Simulation summary

AcNbO$_{4}$(001) (I4$_{1}$/a, #88) by DFT-r2SCAN → VBM depth below vacuum 6.9 eV
CoGaTeO$_{6}$ (P4$_{2}$nm, #102) by r²SCAN+U → Co-projected mean phonon frequency 340 cm⁻¹, Ga-projected mean phonon frequency 241 cm⁻¹, Te-projected mean phonon frequency 262 cm⁻¹, O-projected mean phonon frequency 512 cm⁻¹
CaPtSb(001) (Pnma, #62), outermost layer Ca, subsurface PtSb by DFT-r2SCAN → scalar surface stress ½ Tr f (positive if tensile) 0.7 N/m
HgZn4SSe4 (R3m), +1% biaxial strain in the (10-10) plane by DFT-r2SCAN → frequency of the lowest Γ-point optical mode (negative values denote imaginary frequencies) 22.61 cm⁻¹
MgGa$_{2}$TeSe$_{6}$ (C2/c, #15) by r²SCAN+rVV10 shifted to the HSE06 gap → n (λ = 589 nm, E at 28° to a) 3.71, refractive index n$_{b}$ at 589 nm 3.75, index of refraction at 589 nm for light polarized 13° from the c-axis 4.16
Mg$_{4}$TaNbN$_{6}$ (C2, #5) by DFT-PBEsol → average volume per atom 10 Å³ per atom
Ni6FeO7 (C2/c) by r²SCAN+U → theoretical minimum direct energy gap 1.89 eV
LuPu$_{2}$O$_{6}$ (Immm, #71) by r²SCAN+U → imaginary part of the interband dielectric function at 0.5 eV 8.1, imaginary part of the interband dielectric function at 0.75 eV 1.7, imaginary part of the interband dielectric function at 1 eV 1.3, imaginary part of the interband dielectric function at 1.25 eV 2.4, imaginary part of the interband dielectric function at 1.5 eV 2.0, imaginary part of the interband dielectric function at 2 eV 2.5
Sc$_{2}$V$_{2}$O$_{7}$(001) (P$\bar{1}$, #2), outermost layer ScO, subsurface O and, on the other side, outermost layer O, subsurface ScO by r²SCAN+U → average surface energy of the two slab faces 1.00 J/m2, mean surface stress (f$_{xx}$ + f$_{yy}$)/2 (tension positive) -1.2 N/m
ZnO, hydrogen–vacancy defect pair (H$_{\mathrm{i}}$–V$_{\mathrm{O}}$) by DFT-HSE06 (remark: the atom fills the vacancy) → binding energy of the complex for (V$_{\mathrm{O}}$-H$_{\mathrm{i}}$)$^{+}$ formed from V$_{\mathrm{O}}^{0}$ + H$_{\mathrm{i}}^{+}$ (isolated defects minus complex) 0.85 eV
Ag$_{4}$CdSi$_{2}$S$_{7}$ (Cc, #9), substitutional samarium on the cadmium site (Sm$_{\mathrm{Cd}}$), growth conditions giving the lowest defect formation energy by r²SCAN with HSE06 band edges → formation energy with the Fermi level at midgap 1.26 eV
Ce$_{4}$Ni$_{6}$Al$_{23}$ (C2/m, #12) by DFT-r2SCAN → closest Ni–Al contact distance 2.34 Å, d$_{NN}$(Al–Al) 2.60 Å, closest Ce–Al contact distance 3.07 Å
BaCuSnSb (Cmcm, #63) by r²SCAN+rVV10 → imaginary part of the interband dielectric function at 0.5 eV 47, imaginary part of the interband dielectric function at 0.75 eV 37, imaginary part of the interband dielectric function at 1 eV 22, imaginary part of the interband dielectric function at 1.25 eV 21, imaginary part of the interband dielectric function at 1.5 eV 20, imaginary part of the interband dielectric function at 2 eV 14
Cu$_{2}$ZnGeTe$_{4}$ (I$\bar{4}$, #82) by r²SCAN+rVV10 → average volume per atom 27 Å³ per atom
ScZrBi, slab cut parallel to the (001) plane, thickness ≈ 8 Å, indices referred to the ordered cell by DFT-PBEsol → unit cell dimension a 4.225 Å, mean nearest-neighbour distance 2.987 Å, height difference Δz between the highest and lowest atoms 4.737 Å
Gd$_{2}$ZnO$_{4}$ (C2/m, #12), substitutional silver on the zinc site (Ag$_{\mathrm{Zn}}$), sublattice concentration 1/4 by DFT-r2SCAN → substitutional energy 3.2 eV
SrCa$_{2}$In$_{3}$Bi$_{6}$ (C2/m, #12) by PET-MAD-S 1.6 (machine-learned potential) → incompressibility 35 GPa
Mg$_{4}$Rh$_{3}$Ni (R$\bar{3}$m, #166) by rev-vdW-DF2 → density of states N(E) averaged over approximately E$_{F}$ ± 0.4 eV 0.694 states/eV per atom
Fe$_{2}$Pd$_{6}$Ag (C2/m, #12) by DFT-r2SCAN → electric field gradient (EFG) V$_{zz}$ at iron nuclei -3.57 ×10²¹ V/m², asymmetry parameter η of the Fe EFG tensor 0.11, electric field gradient (EFG) V$_{zz}$ at silver nuclei -0.77 ×10²¹ V/m², asymmetry parameter η of the Ag EFG tensor 0.37
LiMn$_{7}$Se$_{8}$ (Fm$\bar{3}$m, #225) by DFT-r2SCAN → enthalpy of formation -0.9 eV/atom
Ca2GaMoO6 (P21/c) by r²SCAN+U → ⟨q$_{Bader}$⟩(Ca) 1.60 e, ⟨q$_{Bader}$⟩(Ga) 2.03 e, ⟨q$_{Bader}$⟩(Mo) 2.63 e, ⟨q$_{Bader}$⟩(O) -1.31 e
Ag$_{2}$MgSiS$_{4}$ (I$\bar{4}$2m, #121), calculated at 300 K by DFT-r2SCAN → frequency ω at which the normalized cumulative κ$_{L}$ of 100 nm grains reaches 50% 82 cm⁻¹, frequency ω at which the normalized cumulative κ$_{L}$ of 100 nm grains reaches 90% 263 cm⁻¹
Zr$_{4}$Ru$_{5}$Sn (P4/mmm, #123) by DFT-r2SCAN → imaginary part of the interband dielectric function at 3 eV 22, imaginary part of the interband dielectric function at 5 eV 15
ZnSbO2F (P21/m) by DFT-HSE06 → theoretical lowest direct band-gap energy E$_{dir}$ 4.115 eV
CsCuO (I4$_{1}$/acd, #142) by r²SCAN+U → D$_{calc}$ 4.84 g/cc, energy relative to the most stable decomposition products 41 meV/atom
V$_{2}$CoAuNi$_{8}$ (P$\bar{4}$m2, #115) by DFT-r2SCAN (remark: doubtful) → total magnetic moment per atom 0.2 μB per atom
Ba$_{2}$PbB$_{2}$S$_{6}$ (C2/m, #12) by r²SCAN+rVV10 → average volume per atom 25 Å³ per atom
Cu$_{2}$GaAlSe$_{4}$ (I$\bar{4}$2m, #121) by DFT-r2SCAN → maximum phonon wavenumber 376 cm⁻¹, maximum ω$_{LO}$(Γ) 376 cm⁻¹, phonon band center 171 cm⁻¹, θ$_{D}$ (from mean phonon frequency) 328 K, maximum phonon gap width Δω$_{max}$ 81 cm⁻¹, zero-point energy 31.8 meV/atom
C16H16O7 (Fdd2) by r²SCAN+rVV10 → hull distance 285 meV/atom, E$_{coh}$ per atom 4.94 eV/atom, D$_{calc}$ 1.59 g/cc
Hf$_{4}$AlC$_{3}$ (P6$_{3}$/mmc, #194) by DFT-r2SCAN (remark: without LO-TO splitting) → ω$_{max}$(Γ) 657 cm⁻¹
La3Ir2Ga9 (Immm) by DFT-r2SCAN → average volume per atom 19 Å³ per atom
MgCoBO$_{4}$ (Pnma, #62) by DFT-r2SCAN → closest B–O contact distance 1.46 Å, closest Co–O contact distance 1.88 Å, closest Mg–O contact distance 2.02 Å